DFT results

cesium tetrabromozincate (space group Pnma, No. 62) by r²SCAN+rVV10 -> average QTAIM atomic volume of Cs 39.4 Å³, average QTAIM atomic volume of Zn 13.5 Å³, average QTAIM atomic volume of Br 41.2 Å³